Computed values

formula	symmetry	method	result
LuBiO4	P2/c	r2SCAN	unit cell volume (Z = 2) 151.6 Å³; volume per atom 12.63 Å³
Hf3TiRu2Pt2Sb4	C2	PBEsol	volume of the unit cell 485.1 Å³; number of formula units Z 2
Ga2AlP2As	P3m1	MACE-MPA-0 (machine-learned potential)	unit-cell volume (6 atoms) 130.0 Å³; volume per atom 21.66 Å³
Sc2PbGe	Pm	LDA	conventional cell volume 84.16 Å³; number of atoms in the cell 4